Within r2SCAN, Rh3Sn4 (R-3m) is found to have a unit-cell volume (hexagonal axes) of 396.1 Å³ and a number of formula units Z of 3.
In5AlAs4Sb2 (P3m1) was studied in LDA, where its unit-cell volume equals 344.2 Å³ and its number of formula units Z equals 1.